DFT (PBE) predicts that MnFeGe (space group P4/nmm) has a volume of the unit cell (6 atoms) of 80.04 Å³. DFT (r2SCAN) gives In7O12Sc (space group C2/c) a unit cell volume (Z = 4) of 1037 Å³. PET-OMAD-S (machine-learned potential) gives Na2SnBrI3 (space group I4mm) a unit cell volume of 585.4 Å³ and a number of formula units Z of 2. DFT-LDA gives PbSe (lead selenide) (space group F-43m) a unit cell volume of 296.1 Å³, a number of atoms in the cell of 8 and a volume per atom of 37.01 Å³.